Computed values

Crystal, Space group, System, Functional, Remark, Result
CHfTi₂, Cmmm, -, PBEsol+DMFT, -, calculated band gap 0.00 eV
Hf₃PtRu₂, P4/mmm, -, r²SCAN, -, reflectance (450 nm) 40 %; reflectance (550 nm) 43 %; reflectance (633 nm) 52 %; reflectance (650 nm) 54 %
AgF₆V, C2/m, "neutral vacancy on the silver sublattice, 32-atom supercell", r²SCAN, -, net spin moment of the cell 1 μB; largest spin moment on one atom 0.277 μB
C₁₅H₁₆N₂O₂, P2₁, -, r2SCAN+rVV10, -, "electrons per atom (filled shells, C 2p) 2.7; band centre from the valence band top (filled shells, C 2p) -5.54 eV; electrons per atom (filled shells, H 1s) 0.7; band centre from the valence band top (filled shells, H 1s) -6.12 eV; electrons per atom (filled shells, O 2p) 4.4; band centre from the valence band top (filled shells, O 2p) -4.51 eV"
Zr3Cu2, I4/mmm, -, r²SCAN, -, colour CIELAB (L*) 80; colour CIELAB (a*) 0.00; colour CIELAB (b*) 3; colour CIELAB (C*) 3
Cu₂MgS₄Ti, I4̄2m, -, r²SCAN, -, mean electron mass 1.00 m_e
MgSe₅Zn₄, I4̄, -, r²SCAN, -, shear modulus 27 GPa; Young's modulus 70 GPa
La₃S₈Tl₃U, R3̄m, -, r2SCAN+rVV10, -, energy of formation -1.72 eV/atom
Sn₂Zn₄Zr₃, C2/m, -, r²SCAN, -, calculated band gap 0.00 eV
GeTe₄Y₄, C2/m, "vacancy on the yttrium sublattice, 4i site at (0.41, 0, 0.09)", r2SCAN+rVV10 with HSE06 band edges, further charges may be stable, unpaired electrons (charge +1) 0.00; unpaired electrons (charge -2) 1
NiRh2O4, I41/amd, -, HSE06, -, sizes of the largest moments within atomic spheres (Ni) 1.66 μB
K₃LiPa₂Se₆, C2/m, -, r2SCAN+rVV10, -, energy above hull 1 meV/atom; cohesive energy 4.49 eV/atom; density 5.03 g/cm³; formation energy with spin-orbit coupling -1.629 eV/atom
BBe₂FO₃, R3̄c, "substitutional selenium impurity at the oxygen site, on 1 of 18 sublattice sites", HSE06, -, lattice constant a 4.457 Å; lattice constant c 25.02 Å; mean distance from the doped site to its nearest neighbour 1.915 Å; change in volume per atom 1.343 %
AlMgScZr, F4̄3m, -, r²SCAN, -, colour CIELAB (L*) 79; colour CIELAB (a*) 2; colour CIELAB (b*) 1; colour CIELAB (C*) 2
Hf₃Pd₄Si₄, Immm, -, r²SCAN, -, density 10.22 g/cm³; energy above competing phases 41 meV/atom; cohesive energy 5.78 eV/atom; states at Fermi level 0.18 per eV per atom
AgO₆TaTe, P3̄1c, conduction electrons, HSE06+SOC, -, Seebeck coefficient at 300 K (doping 1e+18 per cm³) -538 μV/K; Seebeck coefficient at 300 K (doping 1e+19 per cm³) -342 μV/K; Seebeck coefficient at 300 K (doping 1e+20 per cm³) -160 μV/K; Seebeck coefficient at 300 K (doping 1e+21 per cm³) -26 μV/K
"AgAlO₂(101̄0) on top of InP(100), lattice match 2", -, -, r2SCAN+rVV10, -, work of separation 0.796 J/m²; shortest distance across 2.18 Å; interface dipole -0.0978 eV
ScTi2Al3, Imma, -, r²SCAN, -, shear modulus 68.6 GPa; Young's modulus 168 GPa; Poisson ratio 0.22; density 3.57 g/cm³; hydrostatic bulk modulus 101 GPa; universal anisotropy index 0.87
Bi₂CaGa₂, R3̄m, -, r2SCAN+rVV10, -, states at Fermi level with spin-orbit coupling 0.07 per eV per atom
Bi₂O₇Si₂, C2/m, "oxygen self-interstitial, at the defect's most favorable μ limit", r2SCAN with HSE06 band edges, -, formation energy with Fermi level in mid gap 1.32 eV
Br₆CaU, C2/c, -, r2SCAN+rVV10, -, net moment 0.25 μB/atom
Ca₂N₂Si, Cmce, -, r²SCAN, -, colour CIELAB (L*) 49; colour CIELAB (a*) -1; colour CIELAB (b*) -6; colour CIELAB (C*) 6
AlCuTb, P6̄2m, -, r²SCAN, "metallic, and in good metals electrons carry most of the heat", bulk over shear modulus 2.06; longitudinal sound speed 4.47 km/s; transverse sound speed 2.43 km/s; mean sound speed 2.71 km/s; Debye temperature 302 K; minimum lattice thermal conductivity 0.73 W/(m K)
LiAg7Cr8Hf8S32, Fmm2, -, r²SCAN, -, net moment 0.00 μB/atom
La₃P₄Y, P2/c, -, r2SCAN+rVV10, "metallic, and in good metals electrons carry most of the heat", bulk over shear modulus 1.57; longitudinal sound speed 5.49 km/s; transverse sound speed 3.22 km/s; mean sound speed 3.57 km/s; Debye temperature 357 K; minimum lattice thermal conductivity 0.75 W/(m K)
AsCoP, P2₁, -, r2SCAN+SOC, -, valence spin splitting 37 meV; conduction spin splitting 0.00 meV
AcK₂PuS₄, P2/m, -, r2SCAN+rVV10, -, energy above hull 14 meV/atom; cohesive energy 4.78 eV/atom; density 4.88 g/cm³; formation energy with spin-orbit coupling -2.057 eV/atom
F₃N₂PSr₆, C2/m, -, r²SCAN, -, electron mass (at 12° from [101]) 0.38 m_e; electron mass (along b) 0.39 m_e; electron mass (at 9° from [10−1]) 0.46 m_e
Al₅N₃O₃, Pmm2, "substitutional sulfur impurity at the oxygen site (2-fold site), on 1 of 12 sublattice sites", SevenNet-l3i5 (machine-learned potential), -, substitution energy 3.48 eV
SrCaSn2S4, P2/m, -, r²SCAN, -, mean electron mass 0.29 m_e
"melt-quenched amorphous PbO–Bi₂O₃–TeO₂ (58.8 mol% PbO, 17.6 mol% Bi₂O₃, 23.5 mol% TeO₂)", -, -, r2SCAN+rVV10, a learned potential made the glass, Cahill-Pohl minimum thermal conductivity at 300 K 0.35 W/(m K); Cahill-Pohl minimum thermal conductivity at high temperature 0.36 W/(m K); longitudinal speed of sound 2.25 km/s; transverse speed of sound 1.21 km/s
F₄MoN₂, P1̄, uniaxial [100] strain of +1.6%, r2SCAN+rVV10, -, lattice constant a 3.316 Å; lattice constant b 4.439 Å; lattice constant c 7.560 Å; density 3.012 g/cm³; mean distance to the nearest neighbour 1.689 Å; shortest distance from F to its first shell of neighbours 1.874 Å